Within PBEsol, Zr substituting for V in GdVO4 (I41/amd) (25% Zr) is found to have a cell parameter a of 7.214 Å, a c-axis length of 6.458 Å, an average distance from the dopant site to its 4 nearest neighbors of 1.944 Å and a ΔV$_{atom}$/V$_{atom}$ of 3.404 %.